{"compound": "orthorhombic BaPt3GaSi", "space_group": "No. 63", "method": "r2SCAN", "average Bader volume of Ba [Å^3]": 25.9, "average Bader volume of Pt [Å^3]": 27.3, "average Bader volume of Ga [Å^3]": 15.2, "average Bader volume of Si [Å^3]": 9.8}
{"compound": "CaMgF4", "space_group": "Cmc21", "method": "r2SCAN", "average Bader volume of Ca [Å^3]": 12.2, "average Bader volume of Mg [Å^3]": 4.3, "average Bader volume of F [Å^3]": 14.3}
{"compound": "Sr3LaAu4", "space_group": "Im-3m", "method": "r2SCAN", "average Bader volume of Sr [Å^3]": 19.0, "average Bader volume of La [Å^3]": 23.8, "average Bader volume of Au [Å^3]": 34.1}
{"compound": "Dy3Ag4Sn4", "space_group": "Immm", "method": "r2SCAN", "average Bader volume of Dy [Å^3]": 18.9, "average Bader volume of Ag [Å^3]": 21.4, "average Bader volume of Sn [Å^3]": 27.8}
{"compound": "orthorhombic Hf3RhCu2", "space_group": "No. 65", "method": "r2SCAN", "average Bader volume of Hf [Å^3]": 14.6, "average Bader volume of Rh [Å^3]": 22.3, "average Bader volume of Cu [Å^3]": 17.6}
{"compound": "B2 LuAu", "space_group": "Pm-3m", "method": "r2SCAN", "average Bader volume of Lu [Å^3]": 14.8, "average Bader volume of Au [Å^3]": 28.2}
{"compound": "tetragonal BaRhPdAs2", "space_group": "No. 119", "method": "r2SCAN", "average Bader volume of Ba [Å^3]": 26.9, "average Bader volume of Rh [Å^3]": 19.4, "average Bader volume of Pd [Å^3]": 18.9, "average Bader volume of As [Å^3]": 23.0}
{"compound": "C30H32N2O2S2Si2", "space_group": "P-1", "method": "r2SCAN+rVV10", "average Bader volume of N [Å^3]": 15.9, "average Bader volume of H [Å^3]": 7.0, "average Bader volume of Si [Å^3]": 4.4, "average Bader volume of C [Å^3]": 11.8, "average Bader volume of O [Å^3]": 14.4, "average Bader volume of S [Å^3]": 26.7}
{"compound": "RbSr2RuO5", "space_group": "Immm", "method": "r2SCAN", "average Bader volume of Rb [Å^3]": 23.6, "average Bader volume of Sr [Å^3]": 16.7, "average Bader volume of Ru [Å^3]": 9.8, "average Bader volume of O [Å^3]": 14.3}
{"compound": "monoclinic Cs6OS2", "space_group": "No. 14", "method": "r2SCAN+rVV10", "average Bader volume of Cs [Å^3]": 37.1, "average Bader volume of O [Å^3]": 16.4, "average Bader volume of S [Å^3]": 43.5}
{"compound": "orthorhombic PdCu2Ag", "space_group": "No. 65", "method": "r2SCAN", "average Bader volume of Pd [Å^3]": 16.3, "average Bader volume of Cu [Å^3]": 11.6, "average Bader volume of Ag [Å^3]": 15.5}
{"compound": "trigonal ordered MgTe0.8Se0.2", "space_group": "No. 156", "method": "r2SCAN+rVV10", "average Bader volume of Mg [Å^3]": 7.4, "average Bader volume of Te [Å^3]": 57.9, "average Bader volume of Se [Å^3]": 49.7}
{"compound": "orthorhombic Ni8Si2P", "space_group": "No. 71", "method": "r2SCAN", "average Bader volume of Ni [Å^3]": 10.6, "average Bader volume of Si [Å^3]": 10.3, "average Bader volume of P [Å^3]": 12.6}
{"compound": "monoclinic Fe2AuCl6", "space_group": "No. 5", "method": "r2SCAN+U+rVV10", "average Bader volume of Fe [Å^3]": 12.4, "average Bader volume of Au [Å^3]": 25.7, "average Bader volume of Cl [Å^3]": 30.1}
{"compound": "Ti4InPN2", "space_group": "P-6m2", "method": "r2SCAN", "average Bader volume of Ti [Å^3]": 9.5, "average Bader volume of In [Å^3]": 25.2, "average Bader volume of P [Å^3]": 18.7, "average Bader volume of N [Å^3]": 12.0}
{"compound": "monoclinic NiCu", "space_group": "No. 8", "method": "r2SCAN", "average Bader volume of Ni [Å^3]": 11.0, "average Bader volume of Cu [Å^3]": 10.8}
{"compound": "orthorhombic Ba3Pd2Zn9", "space_group": "No. 71", "method": "r2SCAN", "average Bader volume of Ba [Å^3]": 27.3, "average Bader volume of Pd [Å^3]": 21.2, "average Bader volume of Zn [Å^3]": 21.0}
{"compound": "tetragonal MoPt3Zn2", "space_group": "No. 123", "method": "r2SCAN", "average Bader volume of Mo [Å^3]": 12.9, "average Bader volume of Pt [Å^3]": 17.8, "average Bader volume of Zn [Å^3]": 10.4}
{"compound": "tetragonal FrPb2F5", "space_group": "No. 139", "method": "r2SCAN+rVV10", "average Bader volume of Fr [Å^3]": 33.7, "average Bader volume of Pb [Å^3]": 22.3, "average Bader volume of F [Å^3]": 14.8}
{"compound": "monoclinic FrAgGeO3", "space_group": "No. 12", "method": "r2SCAN", "average Bader volume of Fr [Å^3]": 43.6, "average Bader volume of Ag [Å^3]": 27.0, "average Bader volume of Ge [Å^3]": 8.6, "average Bader volume of O [Å^3]": 18.0}
{"compound": "Cu2AuZn2", "space_group": "P4/mbm", "method": "r2SCAN", "average Bader volume of Cu [Å^3]": 12.4, "average Bader volume of Au [Å^3]": 19.6, "average Bader volume of Zn [Å^3]": 11.9}
{"compound": "trigonal LaYCu2Ga2", "space_group": "No. 164", "method": "r2SCAN", "average Bader volume of La [Å^3]": 24.0, "average Bader volume of Y [Å^3]": 15.1, "average Bader volume of Cu [Å^3]": 19.7, "average Bader volume of Ga [Å^3]": 22.8}
{"compound": "orthorhombic KCuCrF6", "space_group": "No. 62", "method": "r2SCAN+U", "average Bader volume of K [Å^3]": 20.6, "average Bader volume of Cu [Å^3]": 8.9, "average Bader volume of Cr [Å^3]": 7.4, "average Bader volume of F [Å^3]": 13.9}
{"compound": "tetragonal Ba8As5F", "space_group": "No. 82", "method": "r2SCAN+rVV10", "average Bader volume of Ba [Å^3]": 29.8, "average Bader volume of As [Å^3]": 42.7, "average Bader volume of F [Å^3]": 22.9}
{"compound": "tetragonal Ti2VPtC", "space_group": "No. 123", "method": "r2SCAN", "average Bader volume of Ti [Å^3]": 9.3, "average Bader volume of V [Å^3]": 10.3, "average Bader volume of Pt [Å^3]": 27.2, "average Bader volume of C [Å^3]": 11.9}
{"compound": "hexagonal SrLa5In3", "space_group": "No. 189", "method": "r2SCAN", "average Bader volume of Sr [Å^3]": 22.8, "average Bader volume of La [Å^3]": 29.3, "average Bader volume of In [Å^3]": 44.6}
{"compound": "orthorhombic indium diiodide (InI2)", "space_group": "No. 52", "method": "r2SCAN+rVV10", "average Bader volume of In [Å^3]": 26.4, "average Bader volume of I [Å^3]": 49.8}
{"compound": "cubic EuPdSi", "space_group": "No. 198", "method": "r2SCAN", "average Bader volume of Eu [Å^3]": 21.1, "average Bader volume of Pd [Å^3]": 25.9, "average Bader volume of Si [Å^3]": 19.3}
{"compound": "FrLiHgPo2", "space_group": "Cmme", "method": "r2SCAN+rVV10", "average Bader volume of Fr [Å^3]": 45.3, "average Bader volume of Li [Å^3]": 4.4, "average Bader volume of Hg [Å^3]": 32.5, "average Bader volume of Po [Å^3]": 55.4}
{"compound": "hexagonal GdAu2Zn3", "space_group": "No. 191", "method": "r2SCAN", "average Bader volume of Gd [Å^3]": 18.5, "average Bader volume of Au [Å^3]": 21.9, "average Bader volume of Zn [Å^3]": 15.5}
{"compound": "cubic YMgRh4", "space_group": "No. 216", "method": "r2SCAN", "average Bader volume of Y [Å^3]": 14.3, "average Bader volume of Mg [Å^3]": 6.2, "average Bader volume of Rh [Å^3]": 20.0}
{"compound": "cubic aluminum fluoride", "method": "r2SCAN", "average Bader volume of Al [Å^3]": 3.0, "average Bader volume of F [Å^3]": 13.9}